Simulation summary

compound	space group	method	result
Sb$_2$Te$_3$	R-3m, No. 166	vdW-DF-cx	volume of the conventional unit cell (hexagonal axes) 491.0 Å³; number of formula units Z 3; volume per atom 32.74 Å³
BaSrHf2O6	Fm-3m	r²SCAN	unit cell volume 571.2 Å³; number of formula units Z 4
HfWO4	Pmmm	PBEsol	unit-cell volume (12 atoms) 141.8 Å³; volume per atom 11.81 Å³
GeSbAsSe$_5$	Pnma, No. 62	r2SCAN+rVV10	unit cell volume (Z = 4) 848.3 Å³; volume per atom 26.51 Å³
CrN$_2$	P-6m2, No. 187	PBEsol	conventional cell volume 22.96 Å³; number of formula units Z 1
Pd4PtInSi	P4/mmm	r²SCAN	cell volume V (7 atoms) 110.0 Å³; volume per atom 15.72 Å³
Zr$_2$SnGeO$_8$	I-42m, No. 121	rigid-ion Morse (force field)	cell volume 263.0 Å³; number of atoms in the cell 24
Y$_2$TiAl	P2$_1$/m, No. 11	r²SCAN	volume of the unit cell (24 atoms) 595.2 Å³; volume per atom 24.80 Å³
O3-NaCrO2	R-3m	PBE	volume of the conventional unit cell (hexagonal axes, 12 atoms) 127.0 Å³; volume per atom 10.58 Å³
InBAl2As4	Pm	SevenNet-0 (machine-learned potential)	unit-cell volume 176.3 Å³; number of formula units Z 1
Ti3GaC	Pm-3m	r²SCAN	volume of the unit cell (5 atoms) 71.25 Å³
Ag$_2$CdSnSe$_2$Te$_2$	Fmm2, No. 42	PET-OMAD-S (machine-learned potential)	cell volume 958.7 Å³; number of formula units Z 4
Ca8IrBi2	No. 12	r²SCAN	cell volume 706.9 Å³; number of formula units Z 2
Mg$_3$HfIr$_4$	P4/mmm, No. 123	r²SCAN	volume of the unit cell (Z = 1) 122.3 Å³; volume per atom 15.29 Å³
Sc3CoC4	Immm	r²SCAN	volume of the conventional unit cell (16 atoms) 176.6 Å³
Sc2Sb2Se3Te3	Pm	r2SCAN+D3(BJ)	conventional cell volume (10 atoms) 282.9 Å³; volume per atom 28.29 Å³